intermetallic Rh2Ir (space group I4/mmm) by DFT (r2SCAN) → interband ε2 (0.5 eV) 168, interband ε2 (0.75 eV) 77, interband ε2 (1 eV) 58, interband ε2 (1.25 eV) 50, interband ε2 (1.5 eV) 46, interband ε2 (2 eV) 36
rock-salt AgCl (space group Fm-3m) by HSEsol → Debye temperature 158 K [lab value: Debye temperature = 183 K (298 K, calorimetric, fitted to room-temperature data)]
barium thallium tantalum oxide Ba2TlTaO6 (space group Fm-3m) by WC → calculated band gap 2.56 eV
palladium telluride PdTe5 (space group P2/m) by DFT (r2SCAN) → shear modulus 18 GPa, Young's modulus 46 GPa